First-principles data

| formula | space group | method | result |
|---|---|---|---|
| Ba2MgBr6 | P2_1/c | r²SCAN+rVV10 | volume of the unit cell 575.6 Å³; number of formula units Z 2; volume per atom 31.98 Å³ |
| BaCuF4 | R-3 | DFT (PBE) | volume of the unit cell (hexagonal axes) 958.0 Å³; number of formula units Z 9 |
| TiMoS3Se | P3m1 | rVV10 | volume of the unit cell 118.3 Å³; number of formula units Z 1 |
| CuAsSe | P-3m1 | DFT (PBEsol) | volume of the unit cell 126.3 Å³; number of atoms in the cell 6; volume per atom 21.06 Å³ |
| K3AlF6 (tripotassium hexafluoroaluminate) | Fm-3m | r2SCAN meta-GGA | volume of the unit cell (Z = 4) 624.0 Å³ |
| SrPtGa2Si | I4mm | DFT (PBEsol) | volume of the unit cell 194.3 Å³; number of formula units Z 2 |
| ScAgO2 | P6_3/mmc | r2SCAN meta-GGA | volume of the unit cell (8 atoms) 110.8 Å³ |
| Sc2RuAl | Fm-3m | DFT-LDA | volume of the unit cell 267.8 Å³; number of formula units Z 4 |